With r²SCAN, we obtain for Cu2PSe4 [I-42m] an imaginary part of the interband dielectric function at 3 eV of 3.4 and an imaginary part of the interband dielectric function at 5 eV of 5.3. With r²SCAN, we obtain for RbTcF6 [R-3m] an energy above hull (E_hull) of 0.0 meV atom⁻¹, an energy of cohesion of 4.14 eV/atom and a calculated density of 3.77 g/cm³. With r²SCAN, we obtain for Pd replacing Au in ZrAuCu [P-6m2, #187] (6.25% Pd substitution) a unit-cell parameter a of 4.481 Å, a cell parameter along the c axis of 2.905 Å, an average of the 11 shortest interatomic distances from the doping site of 2.831 Å and a volume change per atom of -0.622 %. Calculations on TiWNi6 [P-6m2] with r²SCAN yield an unscreened free-electron (Drude) plasma energy of 3.13 eV, a lowest plasmon excitation energy of 15.52 eV, a solar absorptance at zero transmittance of 37 %, a T_lum (film thickness 10 nm) of 9 %, a hyperbolic bandwidth of 0.00 eV and a ⟨ε2^inter⟩ (800–2500 nm) of 40.